First-principles data

Task: estimate the AMSET (on r2SCAN's bands) result for NaGaSi2O6 in C2/c.
Answer: electron drift mobility in the photodiode 73.3 cm²/Vs and hole drift mobility in the photodiode 3.2 cm²/Vs

Q: What does AMSET (on r2SCAN's bands) give for Br1 Sc1 Te1 in Pmmn?
A: The electron drift mobility in the photodiode is 7.3 cm²/Vs and the hole drift mobility in the photodiode is 49.4 cm²/Vs.